Calculated properties

According to r²SCAN, ScAu$_6$Zn$_6$ (Immm) has a shear modulus of 28.2 GPa, a Young's modulus of 78.1 GPa, a Poisson ratio of 0.38, a density of 12.7 g/cm³, a hydrostatic bulk modulus of 109 GPa and a universal anisotropy index of 0.70.
According to r²SCAN+U+rVV10, FeOBr (P3m1) has a shear modulus of 24 GPa and a Young's modulus of 64 GPa.
At the r²SCAN level, MgMoO$_4$ (P-1) shows a shear modulus of 46 GPa and a Young's modulus of 123 GPa.
At the r²SCAN level, TiFeIr$_4$Zn$_2$ (P4/mmm) shows a shear modulus of 113 GPa, a Young's modulus of 295 GPa, a Poisson ratio of 0.30, a density of 15.1 g/cm³, a hydrostatic bulk modulus of 249 GPa and a universal anisotropy index of 0.50.
At the r²SCAN+U level, Cs$_3$NiO$_3$ (P2$_1$/c) shows a shear modulus of 11 GPa and a Young's modulus of 30 GPa.
According to GGA-PBEsol, Sc$_3$Hf$_3$Ru$_8$Bi$_2$ (Pm-3m) has a shear modulus of 92 GPa and a Young's modulus of 238 GPa.
At the r²SCAN level, TaNb$_{14}$Ru (P4/mmm) shows a shear modulus of 35.2 GPa, a Young's modulus of 99.2 GPa, a Poisson ratio of 0.41, a density of 9.30 g/cm³, a hydrostatic bulk modulus of 185 GPa and a universal anisotropy index of 1.6.
At the r²SCAN level, AcMg$_2$Ag$_4$ (I4/mmm) shows a shear modulus of 25 GPa and a Young's modulus of 66 GPa.